Calculated properties

perovskite NbCaO₃ by DFT-r2SCAN => Ca 3d PDOS at EF (states/eV/Ca atom) 0.067, Nb 4d PDOS at EF (states/eV/Nb atom) 1.34, O 2p PDOS at EF (states/eV/O atom) 0.075
Sr2Ir2GaGe (P4mm), Zn substituting for Ge, 1 in 4 by DFT-r2SCAN => energy of substitution 0.98 eV
ordered Cs₀.₅K₀.₅Br₀.₅I₀.₅ (R3m), +2% uniaxial strain along [0001], other dimensions held by HSE06+BSE => binding energy of the lowest zero-momentum exciton 0.768 eV, photon energy of the first optically allowed exciton resonance 3.931 eV, refractive index at λ = 589 nm from the Bethe–Salpeter equation 1.880
RuFe₃Sr₂Si₄ (P4/nmm), double counting: fixed, bands: r2scan, kelvin: 600 by r2SCAN+DMFT at 600 K with a fixed double counting => share of the density of states projected onto magnetic ions at the poorer gap edge in dynamical mean-field theory (0 if there is no gap or a wide band sets it) 0.00 %
La3Ni8Ga (R3m) by DFT-r2SCAN => electronic DOS at the Fermi energy 0.59 per eV per atom
CoP2 (P21/c), P vacancy, site 4e at 0.34 0.63 0.13 by r2SCAN with HSE06 band edges => number of unpaired spins in charge state +1 0.00, number of unpaired spins in charge state 0 1
Ba₂GeP₂ (P2₁/c), (111̄) facet, P-terminated, with Ba beneath, from the bulk band edges by DFT-HSE06 => surface ionization potential 3.11 eV
NiTb₂As₂ (P6₃/mmc) by DFT-r2SCAN => ħω_p 2.07 eV, root-mean-square Fermi velocity 3.80 ×10⁵ m/s, interconnect figure of merit ρλ 47.0 ×10⁻¹⁶ Ω m², ħω_p,min 1.57 eV, largest principal value of ωp 2.28 eV, resistivity–mean free path product along the best axis 39.9 ×10⁻¹⁶ Ω m²